We ran r²SCAN+D3(BJ) on AuCuSb2Se4 (I-4) and found that its volume of the conventional unit cell (16 atoms) is 448.7 Å³. When Mg2CdHgTe4 (P3m1) is calculated with r²SCAN, the volume of the conventional unit cell is 277.0 Å³ and the number of formula units Z is 1. When Rb2PbBr4 (Pbam) is calculated with r²SCAN+rVV10, the volume of the conventional unit cell (14 atoms) is 531.2 Å³ and the volume per atom is 37.94 Å³. When Sr2GeN2 (Cmce) is calculated with r²SCAN, the volume of the conventional unit cell is 752.2 Å³ and the number of atoms in the cell is 40. We ran rev-vdW-DF2 on orthorhombic germanium monosulfide (Pnma) and found that its volume of the conventional unit cell (8 atoms) is 167.4 Å³. We ran HSE on ZnSiAs2 (zinc silicon arsenide) (R3m) and found that its volume of the conventional unit cell (hexagonal axes) is 264.1 Å³, its number of formula units Z is 3 and its volume per atom is 22.00 Å³. When Dy2Os2Sn (C2/c) is calculated with GGA-PBEsol, the volume of the conventional unit cell is 424.6 Å³ and the number of atoms in the cell is 20. We ran r²SCAN on VPdPt6 (P4/mmm) and found that its volume of the conventional unit cell is 119.3 Å³ and its number of atoms in the cell is 8. We ran vdW-DF-C09 on PdAu6Sn (I4/mmm) and found that its volume of the conventional unit cell is 281.5 Å³ and its number of atoms in the cell is 16. We ran GGA-PBEsol on Mn4CuC2As (P-6m2) and found that its volume of the conventional unit cell is 85.11 Å³ and its number of formula units Z is 1. When KNaHg2Br6 (R-3) is calculated with r²SCAN, the volume of the conventional unit cell (hexagonal axes) is 1063 Å³ and the number of atoms in the cell is 30. We ran PET-OMat-S+D3(BJ) (machine-learned potential) on ZrTeBrI (R3m) and found that its volume of the conventional unit cell (hexagonal axes, 12 atoms) is 374.1 Å³. When KNa3Li2Sb2 (R-3m) is calculated with r²SCAN+rVV10, the volume of the conventional unit cell (hexagonal axes) is 576.5 Å³, the number of atoms in the cell is 24 and the volume per atom is 24.02 Å³. We ran MACE-MPA-0 (machine-learned potential) on Cd4Zn2SeS3Te2 (C2) and found that its volume of the conventional unit cell (Z = 2) is 670.7 Å³. When K2ThBr6 (P-31m) is calculated with r²SCAN+D3(BJ), the volume of the conventional unit cell (Z = 1) is 358.3 Å³. When In5N2As2Sb (R3m) is calculated with PET-OMAD-S (machine-learned potential), the volume of the conventional unit cell (hexagonal axes) is 708.2 Å³, the number of formula units Z is 3 and the volume per atom is 23.61 Å³. When Cr2PtAu (I4/mmm) is calculated with GGA-PBE, the volume of the conventional unit cell (8 atoms) is 120.8 Å³ and the volume per atom is 15.10 Å³. We ran PET-MAD-S 1.6 (machine-learned potential) on wurtzite tin carbide and found that its volume of the conventional unit cell (Z = 2) is 64.27 Å³ and its volume per atom is 16.07 Å³. When AuCu3-type YSn3 is calculated with GGA-PBEsol, the volume of the conventional unit cell (4 atoms) is 100.4 Å³. When HfZrCSi (R3m) is calculated with GGA-PBEsol, the volume of the conventional unit cell (hexagonal axes) is 185.9 Å³, the number of atoms in the cell is 12 and the volume per atom is 15.50 Å³. When BF2 (P21/c) is calculated with r²SCAN+D3(BJ) (remark: doubtful: two programs disagree under rVV10), the volume of the conventional unit cell (Z = 4) is 154.7 Å³ and the volume per atom is 12.89 Å³. When Ba2MgInAl6 (C222) is calculated with vdW-DF3-opt2, the volume of the conventional unit cell (20 atoms) is 497.2 Å³. We ran r²SCAN+D4 on ScAg2 (I4/mmm) and found that its volume of the conventional unit cell (6 atoms) is 110.0 Å³. We ran GGA-PBE on MgZnGeO4 (I212121) and found that its volume of the conventional unit cell (28 atoms) is 351.9 Å³ and its volume per atom is 12.57 Å³. We ran r²SCAN on Cu3TaSe3Te (R3m) and found that its volume of the conventional unit cell (hexagonal axes) is 568.1 Å³ and its number of atoms in the cell is 24. When Zr3Co2Ir (Cmmm) is calculated with r²SCAN, the volume of the conventional unit cell is 204.6 Å³ and the number of formula units Z is 2. We ran GGA-PBE on CoAgAl (P3m1) and found that its volume of the conventional unit cell is 43.56 Å³ and its number of atoms in the cell is 3. When Cs2SiP2 (Ibam) is calculated with r²SCAN, the volume of the conventional unit cell (Z = 4) is 668.8 Å³ and the volume per atom is 33.44 Å³. When Sc3MnBC3 (Cm) is calculated with GGA-PBE, the volume of the conventional unit cell (Z = 2) is 189.0 Å³. We ran MACE-MPA-0 (machine-learned potential) on Sr2PtAl (R3m) and found that its volume of the conventional unit cell (hexagonal axes) is 407.9 Å³ and its number of atoms in the cell is 12. We ran vdW-DF3-opt2 on Al4NAs2Bi (I-4) and found that its volume of the conventional unit cell is 334.6 Å³ and its number of atoms in the cell is 16. When BaMnO2 (P21/m) is calculated with r²SCAN+U, the volume of the conventional unit cell (16 atoms) is 280.6 Å³.